| formula | symmetry | system | functional | remark | result |
|---|---|---|---|---|---|
| Y7Ge3N2 | Cmmm | - | r²SCAN | - | ρλ figure of merit along the worst transport axis 23.9 ×10⁻¹⁶ Ω m² |
| Ti$_{2}$FeAl$_{3}$ | R-3m | - | MVS | - | DOS within ~0.4 eV of E$_{F}$ 0.651 states/eV per atom; DOS spin polarization near E$_{F}$ -20.52 %; highest spin magnetic moment among all atomic sites 2.571 μB |
| film of LaSi on Si (001), with Ge segregated at the interface | - | - | r2SCAN with HSE06 band edges | this method failed its lab check | φ$_{Bn}$ 0.21 eV; φ$_{Bp}$ 0.91 eV |
| calcium aluminum pentahydride | P2$_{1}$/c | - | r²SCAN | - | Al 3p orbital occupancy per atom 2.0; VBM-referenced center of mass of the occupied Al 3p partial DOS -3.52 eV; H 1s orbital occupancy per atom 1.4; VBM-referenced center of mass of the occupied H 1s partial DOS -2.86 eV |
| hexagonal Ru (0001) on TiO$_{2}$ (101) [P4$_{2}$/mnm] | - | - | r2SCAN+rVV10 | - | d$_{min}$ (film–substrate) 2.02 angstrom; interfacial dipole shift 0.0728 eV |
| Y$_{8}$Si$_{3}$AsTe$_{4}$ | R-3m | - | r2SCAN+rVV10 | - | Y 4d contribution to N(E$_{F}$) in states per eV per Y atom 0.27; Si 3p contribution to N(E$_{F}$) in states per eV per Si atom 0.075; As 4s contribution to N(E$_{F}$) in states per eV per As atom 0.001; As 4p contribution to N(E$_{F}$) in states per eV per As atom 0.034; Te 5s contribution to N(E$_{F}$) in states per eV per Te atom 0.001; Te 5p contribution to N(E$_{F}$) in states per eV per Te atom 0.043 |
| In$_{8}$SbP$_{7}$ | F-43m | - | r2SCAN+rVV10 | - | net spin moment 0.0 μB per atom |
| Cs$_{2}$Na$_{2}$TiTe$_{4}$ | C222 | - | r2SCAN+rVV10 | - | absolute value of the nuclear quadrupole coupling constant of titanium 5.98 MHz; maximum titanium nuclear quadrupole resonance (NQR) frequency 1.28 MHz; tellurium electric field gradient (V$_{zz}$) 4.00 ×10²¹ V/m²; η$_{Q}$(Te) 0.80 |
| VAu$_{7}$ | Fm-3m | - | PBEsol+SOC | - | net spin moment 0.4 μB per atom |
| Ti2TaIn | P4/mmm | - | PET-OMat-S (machine-learned potential) | - | minimum optical phonon frequency ω$_{min}$ at the Γ point (imaginary modes negative) 113.2 cm⁻¹ |
| SnSb4Te7 | P-3m1 | - | r2SCAN+rVV10 | - | average on-site harmonic force constant for tin 50 N/m; average on-site harmonic force constant for antimony 62 N/m; average on-site harmonic force constant for tellurium 64 N/m |
| CuTeF$_{6}$ | C2/c | - | r²SCAN | - | E above hull 123 meV/atom; atomization energy per atom 3.39 eV per atom; ρ 4.53 g/cm3; ΔH$_{f}$ (incl. SOC) -1.948 eV per atom |
| CaMgSeS | Amm2 | - | HSE | - | highest phonon frequency at q = 0 for the cell used in the calculation 354.4 cm⁻¹ |
| RbRhS$_{2}$ | R-3m | - | r²SCAN | - | ΔE$_{f}$ -0.9 eV per atom |
| KNiO$_{2}$ | P-1 | - | r2SCAN+U | - | calculated E$_{g}$ 1.5 eV |
| ThZr$_{3}$Pt$_{4}$ | Pmc2$_{1}$ | - | r²SCAN | - | ρ 13.02 g/cm3; decomposition energy (negative if stable) 33 meV/atom; atomization energy per atom 6.92 eV per atom; Fermi-level density of states 0.46 per eV per atom |
| C11H9FN2O3 | P-1 | - | r2SCAN+rVV10 | - | N 2p orbital occupancy per atom 3.5; VBM-referenced center of mass of the occupied N 2p partial DOS -3.37 eV; F 2p orbital occupancy per atom 5.3; VBM-referenced center of mass of the occupied F 2p partial DOS -5.53 eV |
| cobalt oxyhydroxide | Pnma | - | HSE | - | calculated E$_{g}$ (direct) 4.14 eV |
| CsAg2IBrCl | Amm2 | 1 + 1 superlattice | SevenNet-l3i5 (machine-learned potential) | - | G$_{H}$ 3.73 GPa; Young's modulus E in the Hill approximation 9.66 GPa; highest phonon frequency at q = 0 for the cell used in the calculation 200.5 cm⁻¹; Voigt-Reuss-Hill Poisson ratio ν$_{VRH}$ 0.296; polycrystalline longitudinal sound velocity 1.755 km/s; speed of sound (shear waves, polycrystal) 0.945 km/s |
| Cu$_{3}$SbS$_{2}$ | C2/m | - | r²SCAN | - | antimony electric field gradient (V$_{zz}$) 38.7 ×10²¹ V/m²; η$_{Q}$(Sb) 0.74; absolute value of the nuclear quadrupole coupling constant of antimony 508 MHz; maximum antimony nuclear quadrupole resonance (NQR) frequency 140 MHz |
| MoAl$_{3}$ | C2/m | p-type conduction | HSE06 with spin–orbit coupling | - | Seebeck coefficient S at T = 600 K and doping concentration 1e+18 cm⁻³ -93 uV/K; Seebeck coefficient S at T = 600 K and doping concentration 1e+19 cm⁻³ -50 uV/K; Seebeck coefficient S at T = 600 K and doping concentration 1e+20 cm⁻³ 174 uV/K; Seebeck coefficient S at T = 600 K and doping concentration 1e+21 cm⁻³ 78 uV/K |
| Co$_{6}$ZnAl$_{5}$ | Cmmm | - | r²SCAN | - | ρλ figure of merit along the worst transport axis 25.5 ×10⁻¹⁶ Ω m² |
| thallium gallium diselenide | I4/mcm | p-type conduction | r2SCAN with spin–orbit coupling | The undoped crystal's own electrons and holes change the coefficient by 10 μV/K or more up to 10¹⁸ per cm³ at 600 K and up to 10¹⁹ at 900 K, and the second set's often at heavier doping and lower temperature too. Those values hang on the gap, and on giving electrons and holes the same relaxation time. r2SCAN usually makes a gap too narrow. HSE06 gives these bands a gap of 0.73 eV | Seebeck coefficient S at T = 300 K and doping concentration 1e+18 cm⁻³ 492 uV/K; Seebeck coefficient S at T = 300 K and doping concentration 1e+19 cm⁻³ 295 uV/K; Seebeck coefficient S at T = 300 K and doping concentration 1e+20 cm⁻³ 113 uV/K; Seebeck coefficient S at T = 300 K and doping concentration 1e+21 cm⁻³ 23 uV/K |
| wurtzite cadmium oxide | - | CB electrons | HSE06 with spin–orbit coupling | - | Seebeck coefficient S at T = 600 K and doping concentration 1e+18 cm⁻³ -358 uV/K; Seebeck coefficient S at T = 600 K and doping concentration 1e+19 cm⁻³ -175 uV/K; Seebeck coefficient S at T = 600 K and doping concentration 1e+20 cm⁻³ -57 uV/K |